According to r²SCAN, Pt2NiGe (P4/mmm) has a volume of 13.9 Å³/atom.